First-principles data

rhombohedral cobalt gallium titanium oxide CoGa₂TiO₆ in R3 by r2SCAN+U -> 50 K vibrational entropy 6 J/(mol K), 100 K vibrational entropy 33 J/(mol K), 200 K vibrational entropy 106 J/(mol K), 298 K vibrational entropy 173 J/(mol K), 600 K vibrational entropy 321 J/(mol K), 1000 K vibrational entropy 443 J/(mol K)
orthorhombic Y₂O₅C in Cmcm by r2SCAN -> 50 K vibrational entropy 7.2 J/(mol K), 100 K vibrational entropy 32.8 J/(mol K), 200 K vibrational entropy 91.2 J/(mol K), 298 K vibrational entropy 140.8 J/(mol K), 600 K vibrational entropy 250.4 J/(mol K), 1000 K vibrational entropy 343.2 J/(mol K)
Ca2InAlSe5 in Cmc21 by r2SCAN+rVV10 -> 50 K vibrational entropy 44.1 J/(mol K), 100 K vibrational entropy 126.9 J/(mol K), 200 K vibrational entropy 250.2 J/(mol K), 298 K vibrational entropy 333.0 J/(mol K), 600 K vibrational entropy 485.1 J/(mol K), 1000 K vibrational entropy 598.5 J/(mol K)
tetragonal HfAu intermetallic in P4/nmm by r2SCAN -> 50 K vibrational entropy 12.4 J/(mol K), 100 K vibrational entropy 35.4 J/(mol K), 200 K vibrational entropy 66.0 J/(mol K), 298 K vibrational entropy 85.2 J/(mol K), 600 K vibrational entropy 119.6 J/(mol K), 1000 K vibrational entropy 145.0 J/(mol K)
Ca2PbO4 in Pbam by r2SCAN -> 50 K vibrational entropy 9.1 J/(mol K), 100 K vibrational entropy 35.7 J/(mol K), 200 K vibrational entropy 98.0 J/(mol K), 298 K vibrational entropy 151.2 J/(mol K), 600 K vibrational entropy 261.1 J/(mol K), 1000 K vibrational entropy 347.2 J/(mol K)
tetragonal InCuSiS₄ in I4̄ by r2SCAN -> 50 K vibrational entropy 23.8 J/(mol K), 100 K vibrational entropy 67.2 J/(mol K), 200 K vibrational entropy 143.5 J/(mol K), 298 K vibrational entropy 200.9 J/(mol K), 600 K vibrational entropy 313.6 J/(mol K), 1000 K vibrational entropy 401.1 J/(mol K)
triclinic AlGaMgTe₃Se in P1 by r2SCAN+rVV10 -> 50 K vibrational entropy 43.4 J/(mol K), 100 K vibrational entropy 105.7 J/(mol K), 200 K vibrational entropy 198.8 J/(mol K), 298 K vibrational entropy 262.5 J/(mol K), 600 K vibrational entropy 380.1 J/(mol K), 1000 K vibrational entropy 468.3 J/(mol K)
cubic Cr₃B₇O₁₃I in F4̄3c by r2SCAN+U -> 50 K vibrational entropy 12 J/(mol K), 100 K vibrational entropy 55 J/(mol K), 200 K vibrational entropy 166 J/(mol K), 298 K vibrational entropy 276 J/(mol K), 600 K vibrational entropy 564 J/(mol K), 1000 K vibrational entropy 833 J/(mol K)
orthorhombic NaGe₃P₃ in Pmc2₁ by r2SCAN -> 50 K vibrational entropy 21.0 J/(mol K), 100 K vibrational entropy 64.4 J/(mol K), 200 K vibrational entropy 144.2 J/(mol K), 298 K vibrational entropy 203.7 J/(mol K), 600 K vibrational entropy 318.5 J/(mol K), 1000 K vibrational entropy 406.0 J/(mol K)
Ca6P3N in R-3 by r2SCAN+rVV10 -> 50 K vibrational entropy 21 J/(mol K), 100 K vibrational entropy 79 J/(mol K), 200 K vibrational entropy 195 J/(mol K), 298 K vibrational entropy 281 J/(mol K), 600 K vibrational entropy 446 J/(mol K), 1000 K vibrational entropy 572 J/(mol K)
orthorhombic BaSbF₅ in Pbcm by r2SCAN -> 50 K vibrational entropy 28.7 J/(mol K), 100 K vibrational entropy 77.0 J/(mol K), 200 K vibrational entropy 157.5 J/(mol K), 298 K vibrational entropy 216.3 J/(mol K), 600 K vibrational entropy 330.4 J/(mol K), 1000 K vibrational entropy 417.9 J/(mol K)
orthorhombic strontium calcium phosphide Sr₂CaP₄ in Fdd2 by r2SCAN+rVV10 -> 50 K vibrational entropy 18.9 J/(mol K), 100 K vibrational entropy 67.2 J/(mol K), 200 K vibrational entropy 154.0 J/(mol K), 298 K vibrational entropy 214.9 J/(mol K), 600 K vibrational entropy 331.8 J/(mol K), 1000 K vibrational entropy 419.3 J/(mol K)
cubic Hg₃OCl₄ in P2₁3 by r2SCAN -> 50 K vibrational entropy 79.2 J/(mol K), 100 K vibrational entropy 164.0 J/(mol K), 200 K vibrational entropy 273.6 J/(mol K), 298 K vibrational entropy 344.8 J/(mol K), 600 K vibrational entropy 478.4 J/(mol K), 1000 K vibrational entropy 579.2 J/(mol K)
orthorhombic LaSrON in Pmma by r2SCAN -> 50 K vibrational entropy 10.4 J/(mol K), 100 K vibrational entropy 34.0 J/(mol K), 200 K vibrational entropy 78.8 J/(mol K), 298 K vibrational entropy 112.0 J/(mol K), 600 K vibrational entropy 177.6 J/(mol K), 1000 K vibrational entropy 227.2 J/(mol K)
monoclinic As₂O₃ in P2₁ by r2SCAN+rVV10 -> 50 K vibrational entropy 16.0 J/(mol K), 100 K vibrational entropy 39.0 J/(mol K), 200 K vibrational entropy 80.5 J/(mol K), 298 K vibrational entropy 114.5 J/(mol K), 600 K vibrational entropy 189.0 J/(mol K), 1000 K vibrational entropy 249.5 J/(mol K) [experiment: As2O3 (phase not stated): standard entropy = 107 J/(mol K) (298 K)]
orthorhombic nickel platinum oxide NiPtO₄ in Cmmm by r2SCAN+U -> 50 K vibrational entropy 4.8 J/(mol K), 100 K vibrational entropy 21.6 J/(mol K), 200 K vibrational entropy 64.2 J/(mol K), 298 K vibrational entropy 102.6 J/(mol K), 600 K vibrational entropy 189.6 J/(mol K), 1000 K vibrational entropy 262.2 J/(mol K)